- zincblende InSb: r2SCAN unit cell volume 281.6 Å³, number of atoms in the cell 8
- VCoB4 (R-3m): r2SCAN unit cell volume (hexagonal axes) 274.0 Å³, number of atoms in the cell 36, volume per atom 7.610 Å³
- Sc2InAlC (P4/mmm): PET-OMAD-S (machine-learned potential) unit cell volume 83.37 Å³, number of atoms in the cell 5
- RbZn2AsSe (I-4m2): PET-OMAD-S+D3(BJ) (machine-learned potential) unit cell volume 269.1 Å³, number of atoms in the cell 10
- Mg2Cu3Zn3 (Amm2): PET-MAD-S 1.6 (machine-learned potential) unit cell volume 227.6 Å³, number of formula units Z 2, volume per atom 14.23 Å³
- BaLaTi2O6 (P4/mmm): HSE06 unit cell volume (10 atoms) 123.1 Å³, volume per atom 12.31 Å³
- TiRuPd2Si5 (P3m1): r2SCAN unit cell volume (Z = 1) 142.3 Å³, volume per atom 15.82 Å³
- ScCd2NbO6 (P4/mmm): PET-OMat-S (machine-learned potential) unit cell volume (Z = 1) 133.3 Å³, volume per atom 13.33 Å³
- TmNbSi (P4/nmm): r2SCAN unit cell volume 120.7 Å³, number of atoms in the cell 6
- Ba2TiZrO6 (P4/mmm): SevenNet-0 (machine-learned potential) unit cell volume 143.3 Å³, number of formula units Z 1, volume per atom 14.33 Å³
- thio-LISICON Li4GeS4: r2SCAN+rVV10 unit cell volume 661.3 Å³, number of formula units Z 4, volume per atom 18.37 Å³
- LaCoAl4 (Pmma): PBEsol unit cell volume 212.7 Å³, number of formula units Z 2
- AgF3 (R-3c): r2SCAN unit cell volume (hexagonal axes) 365.8 Å³, number of formula units Z 6
- IrPd2TlAl2 (P4/nmm): r2SCAN unit cell volume (Z = 2) 207.2 Å³, volume per atom 17.27 Å³
- TlCuSnTe3 (P21/m): PET-OMAD-S (machine-learned potential) unit cell volume 343.8 Å³, number of formula units Z 2
- LiCaFeAs2 (P21/c): PBEsol unit cell volume (Z = 4) 387.2 Å³